Computed values

Q: What does r2SCAN meta-GGA give for MgZnNiPtS<sub>4</sub> (No. 102)?
A: The ρ<sub>calc</sub> is 5.04 g cm⁻³, the formation energy with respect to competing phases is 102 meV per atom and the cohesion energy is 3.99 eV atom⁻¹.

Task: estimate the GGA-PBEsol result for Ag<sub>2</sub>HgGeS<sub>2</sub>Se<sub>2</sub>(110) surface (No. 42) (14.4 Å thin film).
Answer: γ<sub>surf</sub> 0.44 J/m2

Q: What does r2SCAN with HSE06 band edges give for the AlN(10-10)–TaPd<sub>2</sub> interface (remark: this method failed its lab check)?
A: The electron injection barrier is 2.90 eV and the hole injection barrier is 2.71 eV.

Task: estimate the r2SCAN+U+rVV10 result for KBa<sub>2</sub>MnCl<sub>8</sub> (No. 2).
Answer: net magnetic moment μ 0.33 μB per atom